We ran MVS on the (001) surface of Pd8AuSn2 in Immm (12.0 Å film) and found that its vacuum work function is 4.72 eV.
We ran PBEsol on the BSc<sub>3</sub>Sn(310) surface in Pm-3m and found that its vacuum work function is 3.38 eV.
When the C<sub>2</sub>Mn<sub>2</sub>Ti<sub>2</sub>V(112) surface in I4/mmm is calculated with r²SCAN, the vacuum work function is 3.68 eV.
When the (201) surface of HfMnSi in Pnma is calculated with r²SCAN, the vacuum work function is 3.94 eV.
We ran r²SCAN on the SnTbZn(0001) surface in P6<sub>3</sub>/mmc (top layer half a layer of Tb, then Sn) and found that its vacuum work function is 2.20 eV.
When the Mo(001) surface in Pm-3n (3.1 Å slab) is calculated with LDA, the vacuum work function is 4.54 eV. Measurements on Mo (bcc, Im-3m) find a work function of 4.53 eV (single crystal, (001) face).
We ran r²SCAN on the α-Np(100) surface (top layer half a layer of Np, then Np and Np) and found that its vacuum work function is 3.25 eV.
When the PdS<sub>2</sub>V(10-11) surface in P-6m2 (top layer S, then V) is calculated with r²SCAN, the vacuum work function is 4.74 eV.
When the half-Heusler IrMnSb(100) surface in F-43m (top layer half a layer of Ir, then MnSb) is calculated with r²SCAN, the vacuum work function is 4.48 eV.
When the Bi<sub>2</sub>NiZr<sub>6</sub>(11-20) surface in P-62m (top layer Zr, then 2 Zr) is calculated with r²SCAN, the vacuum work function is 3.77 eV.
When the BaLa<sub>5</sub>Te<sub>8</sub>(101) surface in I-4 (top layer Te, then La and 2 Te) is calculated with r²SCAN+rVV10, the vacuum work function is 3.70 eV.
When the BiInS<sub>2</sub>(001) surface in C2/m (top layer half a layer of In, then S) is calculated with r²SCAN+rVV10, the vacuum work function is 4.39 eV.
When the BiFeO<sub>4</sub>(101) surface in I4<sub>1</sub>md (top layer half a layer of O, then Bi, O and BiO<sub>2</sub>) is calculated with r²SCAN, the vacuum work function is 4.77 eV.
When the TiW<sub>7</sub>(312) surface in P4/mmm is calculated with r²SCAN, the vacuum work function is 4.18 eV.
When the CoSi<sub>2</sub>Y(013) surface in P2<sub>1</sub>/m is calculated with r²SCAN, the vacuum work function is 3.95 eV.
We ran r²SCAN on the (121) surface of Nb4V2Si5 in Ibam and found that its vacuum work function is 4.16 eV.
We ran r²SCAN+SOC on the Pt<sub>3</sub>Si<sub>4</sub>Zr<sub>2</sub>(110) surface in Cmce (7.6 Å slab) and found that its vacuum work function is 4.53 eV.
When the Ni<sub>2</sub>Si<sub>2</sub>Th(001) surface in I4/mmm (top layer half a layer of Th, then Si) is calculated with r²SCAN, the vacuum work function is 2.58 eV.
We ran r²SCAN on the C<sub>2</sub>GaTi<sub>4</sub>(021) surface in Cmcm (top layer Ga, then Ti) and found that its vacuum work function is 4.17 eV.
We ran r²SCAN on the (201) surface of MgV6O15 in Cm (ending in half a plane of O over Mg) and found that its vacuum work function is 5.40 eV.
When the Pt<sub>2</sub>Sn<sub>3</sub>(10-11) surface in R-3c (11.1 Å slab) is calculated with HISS, the vacuum work function is 4.48 eV.
We ran r²SCAN+rVV10 on the SiTeZr(001) surface in P4/nmm (top layer Te, then Zr) and found that its vacuum work function is 4.90 eV.
We ran r²SCAN on the (100) surface of NdPt2 in Fd-3m (ending in half a plane of Nd over 2 Pt) and found that its vacuum work function is 3.21 eV.
When the CsCl-type CdYb(111) surface (top layer half a layer of Cd, then Yb) is calculated with r²SCAN, the vacuum work function is 3.00 eV.
When the (112) surface of LaRu2SiC in Cmcm is calculated with r²SCAN, the vacuum work function is 3.69 eV.
When the (001) surface of YNiTl in Pmma (no spin) is calculated with r²SCAN, the vacuum work function is 4.16 eV.
We ran r²SCAN on the GeLiSm(10-10) surface in P-62m (top layer GeLiSm, then Li) and found that its vacuum work function is 2.70 eV.
When the BCNa(0001) surface in P6<sub>3</sub>/mmc is calculated with r²SCAN, the vacuum work function is 2.98 eV.
When the Heusler MnRu<sub>2</sub>Sn(111) surface (top layer half a layer of Mn, then Ru) is calculated with r²SCAN, the vacuum work function is 3.94 eV.
We ran r²SCAN on the (100) surface of NiRh6Ga5 in Immm and found that its vacuum work function is 4.81 eV.
We ran r²SCAN on a sheet of ZrTiSe2Te2 in Pm (2 layers) and found that its vacuum work function is 5.14 eV.
We ran r²SCAN on the (010) surface of Ti4MoBi in C2/m (3.4 Å film) and found that its vacuum work function is 3.59 eV.